Simulation summary

TaW (space group Pm-3m) | PBEsol+SOC | superconducting pairing gap: 0.028 meV | London penetration depth λ_L: 29 nm | SC coherence length (ξ): 3700 nm | renormalized Sommerfeld coefficient γ_0(1 + λ_ep): 5.5 mJ/(K² mol of formula units) | D(E_F) including both spins: 0.85 per eV per atom | ω_p: 8.0 eV
PtScGe (space group Pnma, #62) | r²SCAN | superconducting pairing gap: 0.090 meV | London penetration depth λ_L: 60 nm | SC coherence length (ξ): 870 nm | renormalized Sommerfeld coefficient γ_0(1 + λ_ep): 3.7 mJ/(K² mol of formula units) | D(E_F) including both spins: 0.36 per eV per atom | ω_p: 4.0 eV
IrLaAs (space group I41md, #109) | PBEsol+SOC | superconducting pairing gap: 0.70 meV | relative spread of the superconducting gap: 35 % | London penetration depth λ_L: 94 nm | SC coherence length (ξ): 56 nm | renormalized Sommerfeld coefficient γ_0(1 + λ_ep): 7.4 mJ/(K² mol of formula units) | D(E_F) including both spins: 0.57 per eV per atom
Hf3Ge2 (space group P4/mbm, #127) | r²SCAN | superconducting pairing gap: 0.12 meV | London penetration depth λ_L: 70 nm | SC coherence length (ξ): 410 nm | renormalized Sommerfeld coefficient γ_0(1 + λ_ep): 11 mJ/(K² mol of formula units) | D(E_F) including both spins: 0.64 per eV per atom | ω_p: 3.4 eV
Ga3Pd2La (space group P6/mmm, #191) | r²SCAN | superconducting pairing gap: 0.18 meV | relative spread of the superconducting gap: 98 % | London penetration depth λ_L: 43 nm | SC coherence length (ξ): 590 nm | renormalized Sommerfeld coefficient γ_0(1 + λ_ep): 8.1 mJ/(K² mol of formula units) | D(E_F) including both spins: 0.37 per eV per atom
Nb5N6 (space group P63/mcm, #193) | r²SCAN | superconducting pairing gap: 3.9 meV | relative spread of the superconducting gap: 15 % | London penetration depth λ_L: 100 nm | SC coherence length (ξ): 6.9 nm | renormalized Sommerfeld coefficient γ_0(1 + λ_ep): 24 mJ/(K² mol of formula units) | D(E_F) including both spins: 0.43 per eV per atom
PtRhSb2 (space group P-3m1, #164) | r²SCAN | superconducting pairing gap: 0.41 meV | relative spread of the superconducting gap: 55 % | London penetration depth λ_L: 41 nm | SC coherence length (ξ): 250 nm | renormalized Sommerfeld coefficient γ_0(1 + λ_ep): 7.0 mJ/(K² mol of formula units) | D(E_F) including both spins: 0.44 per eV per atom
CuTe2 (space group Pa-3) | PBEsol+SOC | superconducting pairing gap: 0.10 meV | London penetration depth λ_L: 77 nm | SC coherence length (ξ): 590 nm | renormalized Sommerfeld coefficient γ_0(1 + λ_ep): 5.1 mJ/(K² mol of formula units) | D(E_F) including both spins: 0.48 per eV per atom | ω_p: 3.1 eV
InTa2Ti2 (space group I4/mmm, #139) | PBEsol+SOC | superconducting pairing gap: 0.18 meV | relative spread of the superconducting gap: 60 % | London penetration depth λ_L: 55 nm | SC coherence length (ξ): 280 nm | renormalized Sommerfeld coefficient γ_0(1 + λ_ep): 17 mJ/(K² mol of formula units) | D(E_F) including both spins: 0.94 per eV per atom
PdSrGe3 (space group I4mm, #107) | r²SCAN | superconducting pairing gap: 0.16 meV | relative spread of the superconducting gap: 33 % | London penetration depth λ_L: 46 nm | SC coherence length (ξ): 710 nm | renormalized Sommerfeld coefficient γ_0(1 + λ_ep): 5.7 mJ/(K² mol of formula units) | D(E_F) including both spins: 0.32 per eV per atom
Ir3MoTi4 (space group I4/mmm, #139) | PBEsol+SOC | superconducting pairing gap: 0.075 meV | London penetration depth λ_L: 66 nm | SC coherence length (ξ): 690 nm | renormalized Sommerfeld coefficient γ_0(1 + λ_ep): 15 mJ/(K² mol of formula units) | D(E_F) including both spins: 0.57 per eV per atom | ω_p: 3.6 eV
RuNb3Ti2 (space group P63/mmc, #194) | r²SCAN | superconducting pairing gap: 0.025 meV | London penetration depth λ_L: 74 nm | SC coherence length (ξ): 2200 nm | renormalized Sommerfeld coefficient γ_0(1 + λ_ep): 10 mJ/(K² mol of formula units) | D(E_F) including both spins: 0.53 per eV per atom | ω_p: 3.1 eV
GaCoTh (space group P-62m, #189) | PBEsol+SOC | superconducting pairing gap: 0.026 meV | London penetration depth λ_L: 78 nm | SC coherence length (ξ): 1800 nm | renormalized Sommerfeld coefficient γ_0(1 + λ_ep): 6.4 mJ/(K² mol of formula units) | D(E_F) including both spins: 0.66 per eV per atom | ω_p: 3.0 eV
In3Au2RhY3 (space group P-62m, #189) | PBEsol+SOC | superconducting pairing gap: 0.070 meV | London penetration depth λ_L: 71 nm | SC coherence length (ξ): 790 nm | renormalized Sommerfeld coefficient γ_0(1 + λ_ep): 19 mJ/(K² mol of formula units) | D(E_F) including both spins: 0.62 per eV per atom | ω_p: 3.4 eV
Sr2AlSi3 (space group Imm2) | r²SCAN | superconducting pairing gap: 0.20 meV | relative spread of the superconducting gap: 47 % | London penetration depth λ_L: 62 nm | SC coherence length (ξ): 430 nm | renormalized Sommerfeld coefficient γ_0(1 + λ_ep): 7.5 mJ/(K² mol of formula units) | D(E_F) including both spins: 0.35 per eV per atom
AlZn5Sc2 (space group Amm2, #38) | r²SCAN | superconducting pairing gap: 0.040 meV | London penetration depth λ_L: 51 nm | SC coherence length (ξ): 2100 nm | renormalized Sommerfeld coefficient γ_0(1 + λ_ep): 11 mJ/(K² mol of formula units) | D(E_F) including both spins: 0.43 per eV per atom | ω_p: 4.6 eV